Calculated properties

## chalcopyrite silver aluminium diselenide in I-42d, no. 122, temperature: 300, grain: 20, mass of: Se, mass: 127.6
Boltzmann equation in r2SCAN+rVV10, with Se's mass set to 127.6 results
average lattice thermal conductivity at 300 K for a grain size of 20 nm (BTE, r2SCAN, atomic mass of one element modified): 0.53 W/(m·K)

## Mg3ZnS4 in Pmn21, temperature: 300, grain: 20, mass of: S, mass: 21.4
Boltzmann equation in r2SCAN, with S's mass set to 21.4 results
average lattice thermal conductivity at 300 K for a grain size of 20 nm (BTE, r2SCAN, atomic mass of one element modified): 3.57 W/(m·K)